Simulation summary

When orthorhombic NbNi₆Al (Pmm2) is calculated with r2SCAN, the magnetic moment is 0.00 μB per formula unit. We ran TM on orthorhombic Mo₂Rh₃Co₃ (Amm2) (remark: other calculations of this phase find no net moment) and found that its net magnetic moment is 2.15 μB per formula unit. When Ba2BiFeS5 (Pnma) is calculated with RPBE (remark: in its own antiferromagnetic order), the magnetic moment per formula unit is 0.00 μB. We ran WC on TiIrCoPt (F-43m) (remark: another spin order may be lower) and found that its total magnetic moment is 1.54 μB/formula unit. We ran OFR2 on cubic CrRh₃ (Pm-3m) (remark: other calculations of this phase find no net moment) and found that its net magnetic moment is 1.44 μB/formula unit. When orthorhombic PbSe (Cmcm) is calculated with r2SCAN+rVV10, the magnetic moment is 0.00 μB per formula unit. When Tl2Ag2SnTe4 (C222) is calculated with r2SCAN+rVV10, the magnetic moment is 0.00 μB per formula unit. We ran r2SCAN on hexagonal Na₅Li (P-62m) and found that its net moment is 0.00 μB/formula unit. We ran r2SCAN on orthorhombic ZrMo₂O₈ (Pmn2₁) and found that its net moment is 0.00 μB/formula unit. When cubic Ag₆Cr₂O₉ (Fm-3m) is calculated with r2SCAN+U, the magnetic moment is 0.00 μB per formula unit. We ran r2SCAN on rhombohedral Li₂V₃Os₃ (R32) and found that its net magnetic moment per f.u. is 0.00 Bohr magnetons. When tetragonal K₂HF (P4/mmm) is calculated with r2SCAN+rVV10, the net magnetic moment per f.u. is 0.00 Bohr magnetons. We ran r2SCAN+U on monoclinic FeThI₅Br (Cc) (remark: the magnetic order is undecided) and found that its total spin moment per formula unit is 0.00 μB. We ran r2SCAN on rhombohedral Sc₂ZrInP₂S₂ (R-3m) and found that its net magnetic moment is 0.00 μB per formula unit. When cubic Mg₂MnRh (Fm-3m) is calculated with r2SCAN, the magnetic moment is 0.00 μB/formula unit. When hexagonal NdAuCd (P6₃/mmc) is calculated with r2SCAN+D3(BJ) (remark: doubtful: the run may have ended in a false, metastable or unconverged electronic or spin state; another spin order may be lower), the magnetic moment is 3.36 μB/formula unit.